hydrogen bromide phase III in Cmc2$_1$, #36, at 1.5 GPa | HSE06+D3 | distance from H to its farthest first-shell neighbor 1.445 Å | dilatation ΔV/V -19.09 %